Calculated properties

Compound, Space group, System, Theory, Remark, Result
NiMoF6, R-3, -, DFT (PBEsol), -, elastic constant C44 43.28 GPa; largest spin moment on one atom 1.514 μB; Poisson's ratio (Hill average) 0.170; longitudinal speed of sound in a polycrystal 3.937 km/s; transverse speed of sound in a polycrystal 2.482 km/s; elastic Debye temperature 348.6 K
MgCd2F6, P-31m, on the lattice of MgZn2F6, CHGNet 0.3.0 (machine-learned potential), -, elastic constant C44 40.82 GPa; Poisson's ratio (Hill average) 0.440; longitudinal speed of sound in a polycrystal 5.341 km/s; transverse speed of sound in a polycrystal 1.749 km/s; elastic Debye temperature 260.6 K
ZrRuOsAl, F-43m, -, r2SCAN meta-GGA, -, elastic constant C44 89.78 GPa; Poisson's ratio (Hill average) 0.317; longitudinal speed of sound in a polycrystal 5.552 km/s; transverse speed of sound in a polycrystal 2.877 km/s; elastic Debye temperature 384.8 K
LaFeGa5, P4/mmm, -, PET-OMat-S (machine-learned potential), not the ground state, elastic constant C44 53.67 GPa; Poisson's ratio (Hill average) 0.221; longitudinal speed of sound in a polycrystal 4.548 km/s; transverse speed of sound in a polycrystal 2.722 km/s; elastic Debye temperature 335.5 K
HfGeO4, I41/amd, -, MACE-MPA-0 (machine-learned potential), -, elastic constant C44 74.19 GPa; Poisson's ratio (Hill average) 0.329; longitudinal speed of sound in a polycrystal 6.399 km/s; transverse speed of sound in a polycrystal 3.232 km/s; elastic Debye temperature 473.1 K
GeSnTe2, P4/mmm, -, r2SCAN meta-GGA, -, elastic constant C44 22.63 GPa; Poisson's ratio (Hill average) 0.199; longitudinal speed of sound in a polycrystal 3.904 km/s; transverse speed of sound in a polycrystal 2.393 km/s; elastic Debye temperature 254.4 K
VFeCoGe, P4mm, -, MACE-MPA-0 (machine-learned potential), -, elastic constant C44 94.95 GPa; Poisson's ratio (Hill average) 0.375; longitudinal speed of sound in a polycrystal 4.962 km/s; transverse speed of sound in a polycrystal 2.222 km/s; elastic Debye temperature 327.3 K
Ca4Cu, P-421c, -, SevenNet-l3i5 (machine-learned potential), -, elastic constant C44 6.23 GPa; Poisson's ratio (Hill average) 0.321